r2SCAN+rVV10 with HSE06 band edges run on cubic BaF2 (111) covered by cubic BaO (100) finished: valence-band offset (BaO minus BaF2) = 4.69 eV, conduction-band offset (BaO minus BaF2) = -0.922 eV
r2SCAN+rVV10 with HSE06 band edges run on hexagonal CdSe (0001)A covered by hexagonal BN (0001) finished: valence-band offset (BN minus CdSe) = -1.48 eV, conduction-band offset (BN minus CdSe) = 2.58 eV
r2SCAN+rVV10 with HSE06 band edges run on tetragonal InGaP2 (100) [zincblende (110)] covered by orthorhombic Ca2SiO4 (100) finished: valence-band offset (Ca2SiO4 minus InGaP2) = -2.39 eV, conduction-band offset (Ca2SiO4 minus InGaP2) = 1.76 eV
HSE06 run on tetragonal AgGaS2 (101) covered by tetragonal AgAlSe2 (101) (remark: not checked against measurements) finished: valence-band offset (AgAlSe2 minus AgGaS2) = 0.21 eV, conduction-band offset (AgAlSe2 minus AgGaS2) = 0.25 eV
r2SCAN+rVV10 with HSE06 band edges run on monoclinic In2Ge2O7 (010) covered by cubic SrO (100) finished: valence-band offset (SrO minus In2Ge2O7) = 1.91 eV, conduction-band offset (SrO minus In2Ge2O7) = 2.81 eV
r2SCAN+rVV10 with HSE06 band edges run on orthorhombic Rh2S3 (100) covered by rhombohedral KPrS2 (10-14) (remark: 4f levels left out) finished: valence-band offset (KPrS2 minus Rh2S3) = -1.21 eV, conduction-band offset (KPrS2 minus Rh2S3) = 0.72 eV
r2SCAN+rVV10 with dielectric-dependent hybrid r2SCAN band edges run on F-43m AlSb(110) on I-42d AgInSe2(110), fit 2 (remark: not checked against measurements) finished: valence-band offset (AlSb minus AgInSe2) = 0.87 eV, conduction-band offset (AlSb minus AgInSe2) = 1.50 eV
r2SCAN+rVV10 with HSE06 band edges run on rhombohedral RbTmS2 (0001) covered by cubic Mg2Sn (111) (remark: 4f levels left out) finished: valence-band offset (Mg2Sn minus RbTmS2) = 0.178 eV, conduction-band offset (Mg2Sn minus RbTmS2) = -2.96 eV
r2SCAN+rVV10 with HSE06 band edges run on orthorhombic Sr2PdO3 (001) covered by tetragonal AlInAs2 (100) [zincblende (110)] finished: valence-band offset (AlInAs2 minus Sr2PdO3) = 1.33 eV, conduction-band offset (AlInAs2 minus Sr2PdO3) = 0.70 eV
r2SCAN+rVV10 with HSE06 band edges run on cubic GaAs (110) covered by orthorhombic LaFeO3 (100) finished: valence-band offset (LaFeO3 minus GaAs) = -2.70 eV, conduction-band offset (LaFeO3 minus GaAs) = -0.349 eV
HSE06 run on tetragonal ZnSiAs2 (110) covered by tetragonal AlInP2 (112) [zincblende (110)], lattice match 3 (remark: not checked against measurements) finished: valence-band offset (AlInP2 minus ZnSiAs2) = -0.46 eV, conduction-band offset (AlInP2 minus ZnSiAs2) = 0.03 eV
HSE06 run on P-4m2 InGaSb2(100) [zincblende (110)] on P-4m2 HgCdTe2(100) [zincblende (110)], fit 3 (remark: not checked against measurements) finished: valence-band offset (InGaSb2 minus HgCdTe2) = 0.56 eV, conduction-band offset (InGaSb2 minus HgCdTe2) = 0.21 eV
r2SCAN+rVV10 with HSE06 band edges run on Fm-3m K2Se(110) on Pnnm InS(100) finished: valence-band offset (K2Se minus InS) = 0.36 eV, conduction-band offset (K2Se minus InS) = 1.43 eV
r2SCAN+rVV10 with HSE06 band edges run on hexagonal GaN (10-10) covered by tetragonal SrAu2O4 (100) finished: valence-band offset (SrAu2O4 minus GaN) = -0.25 eV, conduction-band offset (SrAu2O4 minus GaN) = -0.32 eV
r2SCAN+rVV10 with HSE06 band edges run on orthorhombic InS (100) covered by perovskite YScO3 (100) finished: valence-band offset (YScO3 minus InS) = -1.06 eV, conduction-band offset (YScO3 minus InS) = 3.36 eV
r2SCAN+rVV10 with HSE06 band edges run on cubic NaCl (100) covered by hexagonal SrCuAs (10-10) finished: valence-band offset (SrCuAs minus NaCl) = 4.81 eV, conduction-band offset (SrCuAs minus NaCl) = -1.35 eV